According to r2SCAN, Sn<sub>8</sub>Ge<sub>3</sub>C<sub>5</sub> [Pm] has a conventional cell volume of 307.0 Å³, a number of atoms in the cell of 16 and a volume per atom of 19.18 Å³.

According to r2SCAN, TbFe₂C₂ [I4/mmm] has a conventional cell volume of 112.0 Å³ and a number of formula units Z of 2.